Computed values

La3Y13O24 [P1] | r2SCAN | number of electrons in occupied 2p states per O atom 4.9 | DOS-weighted average of E − E_VBM over occupied O 2p states -1.32 eV
SiS₂(010) (Ibam) grown on BiInO₃(100) (Pna2₁) | r2SCAN+rVV10 with HSE06 band edges | valence-band offset (SiS₂ minus BiInO₃) -0.305 eV | conduction-band offset (SiS₂ minus BiInO₃) -0.267 eV
SiB₆ [R3̄m, no. 166] | r2SCAN | interband imaginary permittivity ε″ at 3 eV 2.3 | interband imaginary permittivity ε″ at 5 eV 4.9
SrZn₂As₂ (101̄2) surface [P3̄m1, no. 164] | r2SCAN | specific surface energy 0.6 J m⁻²
V3(PO4)2 [Cmce], neutral V vacancy | r2SCAN+U | total magnetic moment difference (cell with one vacancy minus perfect cell) 2.44 μB
hematite (Fe₂O₃), 1s core orbital of oxygen, reference: IrO2, in space group 136 | r2SCAN | binding energy relative to the valence band maximum 528.51 eV | chemical shift of the core level -1.49 eV | initial-state term of the binding energy shift ΔEB -2.11 eV | final-state relaxation component of ΔBE 0.62 eV
Al₂SbAs [I4̄2d, no. 122], interstitial Sb (Sbᵢ) | r2SCAN+rVV10 with HSE06 band edges (remark: further charges may be stable) | transition level ε(3+/+) measured from the VBM 0.26 eV | transition level ε(3+/+) measured down from the CBM 1.57 eV
K₇SrBi₂B₁₅O₃₀ [R32, no. 155] | r2SCAN | number of electrons in occupied 2p states per B atom 1.1 | DOS-weighted average of E − E_VBM over occupied B 2p states -5.73 eV | number of electrons in occupied 2p states per O atom 5.0 | DOS-weighted average of E − E_VBM over occupied O 2p states -3.75 eV
Ta₅Fe [Cmmm, no. 65], spins alternating (001) planes | r2SCAN | unit cell dimension a 4.637 Å | length of lattice vector b 13.48 Å | cell parameter along the c axis 3.234 Å | ρ_calc 15.78 g/cc | average nearest-neighbour interatomic distance 2.728 Å
CuGeSbTe [R3m], +1.2% shear strain between [0001] and [11-20] | PBEsol | lowest optical phonon frequency at Γ (imaginary shown as negative) 38.77 1/cm
Na2Ni(SeO3)2 [P-3] | r2SCAN+U | magnitude of the Ni quadrupole coupling constant 1.52 MHz | highest pure quadrupole resonance frequency of nickel 0.763 MHz | principal EFG component Vzz at the Se site -35.7 ×10²¹ V/m² | asymmetry parameter of the electric field gradient at Se 0.00 | principal EFG component Vzz at the O site 13.0 ×10²¹ V/m² | asymmetry parameter of the electric field gradient at O 0.31
ScIn₂CrO₆ [R3, no. 146], at 300 K | r2SCAN+U | grain-interior phonon thermal conductivity parallel to a at 100 nm grain size 6.0 W/(m K) | single-grain lattice thermal conductivity κl (b axis, 100 nm grain) 6.0 W/(m K) | grain-interior phonon thermal conductivity parallel to c at 100 nm grain size 6.2 W/(m K)
KTlSnF₆ [P3̄1c, no. 163] | r2SCAN | principal EFG component Vzz at the Sn site 2.74 ×10²¹ V/m² | asymmetry parameter of the electric field gradient at Sn 0.00 | principal EFG component Vzz at the F site 10.9 ×10²¹ V/m² | asymmetry parameter of the electric field gradient at F 0.09
an amorphous solid of 12.0% As, 33.0% Ge, 55.0% Se by atoms | r2SCAN+rVV10 (remark: a learned potential made the glass; this method failed its lab check; its conductivities tend to be low) | 100 K thermal conductivity by the Allen-Feldman (AF) method 0.147 W/(m K) | 150 K thermal conductivity by the Allen-Feldman (AF) method 0.158 W/(m K) | 200 K thermal conductivity by the Allen-Feldman (AF) method 0.163 W/(m K) | 250 K thermal conductivity by the Allen-Feldman (AF) method 0.165 W/(m K) | 400 K thermal conductivity by the Allen-Feldman (AF) method 0.168 W/(m K) | 500 K thermal conductivity by the Allen-Feldman (AF) method 0.169 W/(m K)
BiNiO₄ [I4₁md, no. 109] | r2SCAN+U shifted to the HSE06 gap | calculated absorption edge offset above Eg 0.32 eV | direct absorption edge (α = 10 μm⁻¹) 1.53 eV | coefficient of direct absorption for 589 nm light 54 per μm | limiting efficiency of a 0.5-micrometre-thick solar cell based on the direct absorption spectrum 23.4 %
BaCuSb [P63/mmc], electrons | r2SCAN with spin–orbit coupling (remark: The undoped crystal's own electrons and holes change the coefficient by 10 μV/K or more up to 10²⁰ per cm³ at 300 K, up to 10²⁰ at 600 K and up to 10²¹ at 900 K, and the second set's often at heavier doping and lower temperature too. Those values, of which some even have their sign reversed, hang on the overlap, and on giving electrons and holes the same relaxation time. r2SCAN can close a real gap. HSE06 gives these bands no gap) | maximum S²σ/τ at 300 K 7.4 ×10¹⁰ W/(m K² s) | maximum S²σ/τ at 600 K 25 ×10¹⁰ W/(m K² s) | maximum S²σ/τ at 900 K 41 ×10¹⁰ W/(m K² s)
film of NaCl(100) (Fm3̄m) on CsPbBr₃(010) (Pnma) | r2SCAN+rVV10 | work of separation 0.230 J m⁻² | minimum interfacial distance 3.00 Å | interface dipole potential -0.470 eV
RhVS₄ [P3̄m1, no. 164] | r2SCAN+rVV10 | ΔHf -0.6 eV per atom
PrPtSb [P63mc] | r2SCAN | a-axis resistivity at 300 K 46 uOhm cm | ρc(300 K) 120 uOhm cm
NdOI [P4/nmm], on the lattice of NdOAt | MS0 | largest atomic spin magnetic moment 2.571 μB
Fr₄ZnBi₂ [C222₁, no. 20] | r2SCAN+rVV10 | principal EFG component Vzz at the Zn site -13.5 ×10²¹ V/m² | asymmetry parameter of the electric field gradient at Zn 0.00 | magnitude of the Zn quadrupole coupling constant 39.8 MHz | highest pure quadrupole resonance frequency of zinc 12.0 MHz | principal EFG component Vzz at the Bi site 26.5 ×10²¹ V/m² | asymmetry parameter of the electric field gradient at Bi 0.45
La₂AlI₂ [P3̄m1, no. 164] | r2SCAN | bulk elastic modulus 14 GPa
ZrTiAg [I4mm, no. 107] | r2SCAN | volume 19 Å³ per atom
TaPt₉Al₂ [P4/mmm, no. 123] | r2SCAN | bulk elastic modulus 253 GPa
C₂H₆ClN₅ [P2₁2₁2₁, no. 19] | r2SCAN with spin–orbit coupling | spin-splitting energy ΔE (VB) 0.00 meV | conduction-band spin splitting 0.00 meV
Rb₂PbO₃ [Pnma, no. 62] | r2SCAN | calculated Eg^dir (with SOC) 1.89 eV
PtSe₂ [R3̄m, no. 166] | r2SCAN+rVV10 | Pt-projected ⟨ωph⟩ 146 1/cm | Se-projected ⟨ωph⟩ 176 1/cm
Mn₂Fe₄Ge₂C [Fmmm, no. 69] | r2SCAN | largest local spin moment inside an integration sphere 2.78 μB | energy difference E_non-AM − EAM between the most stable non-altermagnetic and altermagnetic orders -128 meV per magnetic atom
CsRbAt₂O₆ [Pm, no. 6] | r2SCAN shifted to the HSE06 gap with spin–orbit coupling | calculated absorption edge offset above Eg 0.00 eV | direct absorption edge (α = 10 μm⁻¹) 3.02 eV | coefficient of direct absorption for 589 nm light 2.9 per μm | limiting efficiency of a 0.5-micrometre-thick solar cell based on the direct absorption spectrum 24.6 %
SrBiO₃ [R3, no. 146], n-type conduction | r2SCAN with spin–orbit coupling | maximum S²σ/τ at 300 K 13 ×10¹⁰ W/(m K² s) | maximum S²σ/τ at 600 K 12 ×10¹⁰ W/(m K² s) | maximum S²σ/τ at 900 K 9.7 ×10¹⁰ W/(m K² s)
monoclinic Ag₃VO₄ | r2SCAN | Fröhlich coupling constant α for electrons 2.25 | binding energy of the electron polaron 78 meV | effective mass of the electron polaron 2.4 m_e | hole–LO-phonon Fröhlich coupling αh 2.16 | polaronic binding energy of a hole 75 meV | hole polaron effective mass 2.1 m_e
TaCuGa2 [P4/mmm] | PET-OMAD-S (machine-learned potential) | volume 14 Å³ per atom